Computed values

| Compound | Space group | System | Theory | Result |
|---|---|---|---|---|
| NdPt2 (111) [Fd-3m] on a Ru (0001) [P6_3/mmc] substrate | - | - | r2SCAN+rVV10 | work of separation (WoS) 3.70 J/m²; minimum atom–atom distance between film and substrate 2.69 Å; work function of NdPt2 minus that of Ru -1.08 eV |
| MnY6Si2S14 | P3 | - | DFT (r2SCAN) | Si–S nearest-neighbor distance 2.09 Å; Mn–S nearest-neighbor distance 2.55 Å; Y–S nearest-neighbor distance 2.74 Å |
| CaSiP2 | P4_12_12 | - | DFT (r2SCAN) | ω_max 520 cm⁻¹; zone-center wavenumber νLO of the highest longitudinal mode 520 cm⁻¹; mean phonon frequency 260 cm⁻¹; Debye temperature from the first moment of the phonon density of states 498 K; widest phononic band gap 38 cm⁻¹; phonon zero-point energy EZP 48.3 meV atom⁻¹ |
| cadmium telluride | - | complex formed by Na replacing Cd and P replacing Te | hybrid DFT (HSE06) | total magnetic moment in charge state -1 1 μB; total magnetic moment in charge state -2 0 μB |
| MoLa2O6 | I4_1/acd | O self-interstitial, Δμ at the growth limit of lowest defect ΔHf | r2SCAN with HSE06 band edges | formation energy at the VBM for charge state +1 1.21 eV; formation energy at the VBM for charge state 0 2.17 eV; formation energy at the VBM for charge state -1 4.92 eV; formation energy at the VBM for charge state -2 6.55 eV |
| LaBa2Se3 | P-3m1 | - | r2SCAN+rVV10 | G 28.5 GPa; Young's modulus 72.0 GPa; ν 0.26; D_calc 5.49 g cm⁻³; bulk modulus B 51.0 GPa; universal anisotropy factor AU 1.7 |
| Tl3Ce2YSe6 | C2/m | - | r2SCAN+rVV10 | site-resolved magnetic moment (Ce) 1.01 μB |
| Sn3ZnRh4Sr2 | P-4m2 | - | DFT (r2SCAN) | atomic volume 21.4 Å³/atom |
| GaIn3Ba2P4 | P3m1 | - | r2SCAN+rVV10 | formation energy per atom -0.75 eV atom⁻¹ |
| aluminum oxide | C2/m | n-type conduction | HSE06+SOC | Seebeck coefficient (1e+18 cm⁻³ doping, 300 K) -383 uV/K; Seebeck coefficient (1e+19 cm⁻³ doping, 300 K) -194 uV/K; Seebeck coefficient (1e+20 cm⁻³ doping, 300 K) -59 uV/K |
| CuNiMnO4 | P4322 | - | r2SCAN+U | bulk modulus K 183 GPa |
| (11-20) AlInS3 surface | P6_1 | - | HSE06, as a correction to r2SCAN+rVV10 | surface ionization energy (HSE06) 7.11 eV; surface electron affinity (EA) from the HSE06 hybrid functional 3.63 eV |
| AgCuO2 | P63/mmc | - | DFT (r2SCAN) | Cu–O nearest-neighbor distance 1.99 Å; Ag–O nearest-neighbor distance 2.07 Å |
| ZrTeS | P3m1 | - | r2SCAN+rVV10 | atomic volume 27.0 Å³/atom |
| AlRh2Mg | Fm-3m | - | DFT (r2SCAN) | Rh 4d partial density of states at the Fermi level per eV per Rh atom 0.34; Al 3p partial density of states at the Fermi level per eV per Al atom 0.20 |
| AlBiSe | P2_1/m | calculated at 300 K | r2SCAN+rVV10 | a-axis lattice thermal conductivity of a single 100 nm grain 0.49 W/(m·K); single-grain lattice thermal conductivity κl (b axis, 100 nm grain) 4.6 W/(m·K); lattice thermal conductivity along the c axis within a single 100 nm grain 1.3 W/(m·K) |